DFT results

compound  symmetry  case  method  remark  result
Ca2ZnS3  P-3m1  -  BLYP  -  C44 11.13 GPa
hexagonal ZnNb4SiC2  P-6m2, No. 187  -  LDA  -  volume 13.9 Å³/atom
hexagonal Ga3PdSr2  P6/mmm, No. 191  (20-21) surface plane  r2SCAN  -  WF 3.46 eV
triclinic C4H8N10O8  P-1, No. 2  at 2 GPa  r2SCAN+D3(BJ)  doubtful  electron effective mass 4.20 m_e
hexagonal WSi2  -  -1% (10-10) biaxial strain  PET-MAD-S 1.6+D3(BJ) (machine-learned potential)  -  lowest zone-center optical phonon frequency (negative if imaginary) 158.4 cm⁻¹
orthorhombic Th2CrN3  Immm, No. 71  j: 0.5, double counting: following, bands: r2scan, kelvin: 600  r2SCAN+DMFT at 600 K with J = 0.5 eV, paramagnetic  -  DMFT-calculated electronic gap of the paramagnet 0.0 eV; maximum single-axis long-lived local moment of the paramagnetic phase from DMFT 1.24 μB; largest equal-time local moment along one axis in DMFT 2.14 μB
orthorhombic Zn5MgCa2  Cmcm, No. 63  -  r2SCAN  -  unscreened plasma energy of the conduction electrons 4.51 eV; minimum principal-axis bare plasma energy ħω_p,min 3.53 eV; lowest volume plasmon energy Ep 11.09 eV; Q_LSP (−ε′/ε″) at 633 nm 1.2; solar absorptance at zero transmittance 25 %; fraction of daylight transmitted by a 10-nm-thick film 35 %
orthorhombic MgAgCsS2  Cmme, No. 67  -  r2SCAN+rVV10  -  theoretical smallest direct gap 2.68 eV